DFT results

According to r2SCAN + SOC, p-type conduction in C10H8CdCl2N2 in Pban, orthorhombic has a Seebeck coefficient S at T = 600 K and doping concentration 1e+18 cm⁻³ of 739 uV/K, a Seebeck coefficient S at T = 600 K and doping concentration 1e+19 cm⁻³ of 540 uV/K, a Seebeck coefficient S at T = 600 K and doping concentration 1e+20 cm⁻³ of 342 uV/K and a Seebeck coefficient S at T = 600 K and doping concentration 1e+21 cm⁻³ of 147 uV/K.